First-principles data

Task: estimate the HSE06+SOC result for IrSiTe (P21/c, #14).
Answer: S_undoped(900 K) 341 uV/K

Task: estimate the r2SCAN+SOC result for Ga2Cu2SeS3 (C2, #5) (remark: The undoped crystal's own electrons and holes change the coefficient by 10 μV/K or more up to 10¹⁸ per cm³ at 900 K, and the second set's often at heavier doping and lower temperature too. Those values hang on the gap, and on giving electrons and holes the same relaxation time. r2SCAN usually makes a gap too narrow. HSE06 gives these bands a gap of 1.93 eV).
Answer: intrinsic thermopower along the most conductive direction at 600 K -515 uV/K, intrinsic thermopower along the most conductive direction at 900 K -376 uV/K, thermopower S at 600 K (undoped, direction of second-highest electrical conductivity) -649 uV/K, thermopower S at 900 K (undoped, direction of second-highest electrical conductivity) -428 uV/K, undoped Seebeck coefficient along the third-best conducting direction at 600 K -732 uV/K and undoped Seebeck coefficient along the third-best conducting direction at 900 K -461 uV/K

Task: estimate the r2SCAN+SOC result for SnMgN2 (I-42d, #122).
Answer: Sa (undoped, 900 K) -610 uV/K and Seebeck coefficient Sc of the undoped material at 900 K -597 uV/K

Q: What does r2SCAN+SOC give for BiZnBa2As (P21/m, #11) (remark: The undoped crystal's own electrons and holes change the coefficient by 10 μV/K or more up to 10¹⁸ per cm³ at 600 K and up to 10¹⁹ at 900 K, and the second set's often at heavier doping and lower temperature too. Those values hang on the gap, and on giving electrons and holes the same relaxation time. r2SCAN usually makes a gap too narrow. HSE06 gives these bands a gap of 0.57 eV)?
A: The undoped Seebeck coefficient along the third-best conducting direction at 600 K is -65 uV/K and the undoped Seebeck coefficient along the third-best conducting direction at 900 K is -106 uV/K.